Computed values

formula  symmetry  method  result
triclinic CaBi$_2$F$_{12}$  P$\bar{1}$  r²SCAN+rVV10  electron affinity (EA) of a single layer 7.26 eV; layer thickness between outermost atomic planes 7.91 Å; interlayer spacing in the crystal 8.41 Å; closest interlayer contact distance 2.75 Å
Li2UCl6  P-31c  r²SCAN+rVV10  electron affinity (EA) of a single layer 5.20 eV; single-layer total magnetization 2 μB per formula unit; layer thickness between outermost atomic planes 2.85 Å; monolayer strain on release from the crystal 0.0 %; interlayer spacing in the crystal 5.88 Å; closest interlayer contact distance 3.72 Å